Calculated properties

r2SCAN meta-GGA gives NiTaZr (Fmmm, No. 69) a ⟨q_Bader⟩(Zr) of 1.09 e, a ⟨q_Bader⟩(Ta) of 0.20 e and a ⟨q_Bader⟩(Ni) of -1.29 e.
r2SCAN meta-GGA predicts that Ni4In (I4/m) has a ⟨q_Bader⟩(Ni) of -0.12 e and a ⟨q_Bader⟩(In) of 0.50 e.
r2SCAN meta-GGA gives NiCaSi₃ (I4mm, No. 107) a ⟨q_Bader⟩(Ca) of 1.37 e, a ⟨q_Bader⟩(Ni) of -0.90 e and a ⟨q_Bader⟩(Si) of -0.16 e.
r²SCAN+U predicts that 6H-FeBaO₃ has a ⟨q_Bader⟩(Ba) of 1.60 e, a ⟨q_Bader⟩(Fe) of 1.93 e and a ⟨q_Bader⟩(O) of -1.18 e.
r2SCAN meta-GGA predicts that AuCoZr₄ (P4/mmm, No. 123) has a ⟨q_Bader⟩(Zr) of 0.70 e, a ⟨q_Bader⟩(Co) of -1.38 e and a ⟨q_Bader⟩(Au) of -1.43 e.
r2SCAN meta-GGA predicts that AgTeO₄ (Cccm, No. 66) has a ⟨q_Bader⟩(Ag) of 1.09 e, a ⟨q_Bader⟩(Te) of 3.33 e and a ⟨q_Bader⟩(O) of -1.11 e.
r2SCAN meta-GGA predicts that BiY₂F₁₁ (Ibam, No. 72) has a ⟨q_Bader⟩(Y) of 2.44 e, a ⟨q_Bader⟩(Bi) of 3.08 e and a ⟨q_Bader⟩(F) of -0.72 e.
r2SCAN meta-GGA gives LaPt2In3 (P6/mmm) a ⟨q_Bader⟩(La) of 1.58 e, a ⟨q_Bader⟩(Pt) of -1.15 e and a ⟨q_Bader⟩(In) of 0.24 e.
r2SCAN meta-GGA gives Ni₂Co₃Ta₂ (C2/m, No. 12) a ⟨q_Bader⟩(Ta) of 1.17 e, a ⟨q_Bader⟩(Co) of -0.38 e and a ⟨q_Bader⟩(Ni) of -0.60 e.
r2SCAN meta-GGA predicts that Au₅Pd₄Ti (P-1, No. 2) has a ⟨q_Bader⟩(Ti) of 1.63 e, a ⟨q_Bader⟩(Pd) of -0.11 e and a ⟨q_Bader⟩(Au) of -0.24 e.
r2SCAN meta-GGA gives SrAg6Ga4 (P-6m2) a ⟨q_Bader⟩(Sr) of 1.41 e, a ⟨q_Bader⟩(Ag) of -0.29 e and a ⟨q_Bader⟩(Ga) of 0.09 e.
r²SCAN+rVV10 gives C6H12CaO14P2 (P-1) a ⟨q_Bader⟩(Ca) of 1.68 e, a ⟨q_Bader⟩(H) of 0.47 e, a ⟨q_Bader⟩(C) of 0.73 e, a ⟨q_Bader⟩(P) of 3.87 e and a ⟨q_Bader⟩(O) of -1.39 e.